Computed values

CsKCa2Sb2 (P4mm) by DFT (PBEsol) -> ΔEf -0.81 eV/atom
HgCdSe2 (P-4m2) by r2SCAN+rVV10 -> distance to the convex hull 17 meV per atom, cohesive energy 2.34 eV/atom, theoretical density 6.81 g/cm3, formation energy E_f calculated with spin–orbit coupling (SOC) -0.478 eV/atom
LaTiNbO6 (C2), Ti 2p core level, reference: titanium, in space group 194 by DFT (r2SCAN) -> core-level binding energy referenced to the VBM 455.06 eV, core-electron binding energy shift (ΔCEBE) 1.26 eV, initial-state contribution to the binding energy shift -0.65 eV, screening contribution to the core-level shift 1.91 eV
TaRuCoZn (F-43m) by HISS -> mean atomic volume 13.4 A^3/atom